trigonal BaMg2Bi2 (space group P-3m1) was studied in HSE06 + spin-orbit coupling, where its Seebeck tensor component Saa at 300 K without doping equals -159 uV/K, its Seebeck tensor component Saa at 600 K without doping equals -130 uV/K, its Seebeck tensor component Saa at 900 K without doping equals -116 uV/K and its Seebeck coefficient Sc of the undoped material at 900 K equals 246 uV/K.
hexagonal CaZnOS (space group P63mc) was studied in HSEsol, where its cell parameter a equals 3.726 Å and its lattice constant c equals 11.256 Å. When CaZnOS (P63mc) is measured, a = 3.757 Å (hexagonal).
1T-VSe2 was studied in vdW-DF-cx (remark: in its own antiferromagnetic order), where its magnetization M equals 0.00 Bohr magnetons per atom.
monoclinic Sr2GaAl2 (space group C2/m) was studied in r²SCAN, where its unscreened intraband plasma energy equals 2.61 eV, its unscreened plasma energy (minimum over polarisation directions) equals 1.62 eV, its lowest volume plasmon energy Ep equals 11.20 eV, its −ε′/ε″ (633 nm) equals 0.10, its solar absorptance of an opaque sample equals 50 % and its fraction of daylight transmitted by a 10-nm-thick film equals 36 %.